Q: What does r2SCAN+rVV10 give for BaIn2Se4 [I422, no. 97]?
A: The band centre from the valence band top (filled shells, Se 4p) is -1.50 eV.

Task: estimate the r2SCAN+rVV10 result for RbPbTaS4 [P21/m, no. 11].
Answer: energy above hull 18 meV/atom, cohesive energy 4.64 eV/atom, density 4.89 g/cm³ and formation energy with spin-orbit coupling -1.084 eV/atom

Q: What does DFT-HSE06 give for BaLaCuSe2S [Cmcm]?
A: The computed band gap is 1.97 eV.

Task: estimate the DFT-r2SCAN result for 6H-Ba3LuRu2O9.
Answer: mean electron mass 9.90 electron masses

Task: estimate the DFT-r2SCAN result for the 121Sb Mössbauer effect in IrBiSb [P21/c, no. 14].
Answer: isomer shift against InSb (Sb) 0.13 mm/s, quadrupole coupling (Sb) 8.21 mm/s, field gradient Vzz (Sb) -18.7 ×10²¹ V/m² and field gradient's asymmetry (Sb) 0.31

Q: What does r2SCAN+SOC give for VNiIrGa [I-4m2, no. 119]?
A: The orbital moments (spins along a, Ni) is 0.013 μB.

Task: estimate the PET-OMat-S (machine-learned potential) result for Ir2PtNi [I-4m2, no. 119].
Answer: bulk modulus 271 GPa

Task: estimate the r2SCAN+rVV10 result for TlAcSnCl6 [P42nm, no. 102].
Answer: electrons per atom (filled shells, Tl 6s) 2.0, band centre from the valence band top (filled shells, Tl 6s) -3.23 eV, electrons per atom (filled shells, Tl 6p) 0.7, electrons per atom (filled shells, Ac 6d) 1.5, electrons per atom (filled shells, Ac 5f) 0.4 and band centre from the valence band top (filled shells, Ac 5f) -2.27 eV

Task: estimate the rev-vdW-DF2 result for Ba6BiSb2Br3 [C2/m] (remark: doubtful).
Answer: hole mass (harmonic mean over directions) 0.516 m_e

Task: estimate the DFT-r2SCAN result for Y3Co11B4 [P6/mmm].
Answer: magnetisation 0.57 T
When it is measured, the saturation moment per atom is 0.261 μB.

Q: What does DFT-r2SCAN give for Ni3Cu [Cmmm, no. 65]?
A: The reflectance (450 nm) is 64 %, the reflectance (550 nm) is 67 %, the reflectance (633 nm) is 69 % and the reflectance (650 nm) is 69 %.

Q: What does DFT-r2SCAN give for Sc2Ni2Rh4P [I4/mmm, no. 139]?
A: The nearest neighbours (Ni–P) is 2.09 Å, the nearest neighbours (Rh–P) is 2.19 Å and the nearest neighbours (Sc–Rh) is 2.82 Å.